{"formula": "silicon carbide", "sg": "Pm", "xc": "DFT (PBE)", "unit cell volume (8 atoms) [Å³]": 84.66, "volume per atom [Å³]": 10.58}
{"formula": "La3Al", "sg": "Pm-3m", "xc": "r2SCAN meta-GGA", "unit cell volume (Z = 1) [Å³]": 124.1}
{"formula": "Ba2RuZnN", "sg": "P4/mmm", "xc": "SevenNet-l3i5 (machine-learned potential)", "remark": "doubtful: it relaxed to a cell whose proportions differ from the given one's by over 8%", "unit cell volume [Å³]": 128.1, "number of atoms in the cell": 5, "volume per atom [Å³]": 25.62}
{"formula": "InGa5B2Sb8", "sg": "R3m", "xc": "r2SCAN+D3(BJ)-ATM+SOC", "unit cell volume (hexagonal axes) [Å³]": 1273, "number of formula units Z": 3}
{"formula": "Tm2NiSi3", "sg": "P6/mmm", "xc": "DFT (PBE)", "unit cell volume [Å³]": 214.4, "number of formula units Z": 2, "volume per atom [Å³]": 17.87}
{"formula": "ordered BeZn0.5Cd0.5S0.5Te1.5", "sg": "C2", "xc": "HSE06 hybrid DFT", "unit cell volume [Å³]": 785.7, "number of atoms in the cell": 32, "volume per atom [Å³]": 24.55}
{"formula": "AlB3N2P2", "sg": "P3m1", "xc": "r2SCAN+rVV10", "unit cell volume (Z = 1) [Å³]": 92.29}
{"formula": "AuInSn", "sg": "P4/nmm", "xc": "vdW-DF-C09", "unit cell volume (Z = 2) [Å³]": 139.1}
{"formula": "Si6C5Ge", "sg": "P31m", "xc": "r2SCAN meta-GGA", "unit cell volume [Å³]": 141.1, "number of formula units Z": 1, "volume per atom [Å³]": 11.76}
{"formula": "Pb2SiGeC2", "sg": "P3m1", "xc": "r2SCAN meta-GGA", "unit cell volume [Å³]": 115.7, "number of formula units Z": 1}
{"formula": "GdCuAl", "sg": "P63/mmc", "xc": "PET-OMat-S (machine-learned potential)", "unit cell volume (Z = 2) [Å³]": 121.9}
{"formula": "Cu4Ga3Ge", "sg": "R3", "xc": "r2SCAN meta-GGA", "unit cell volume (hexagonal axes) [Å³]": 334.6, "number of formula units Z": 3}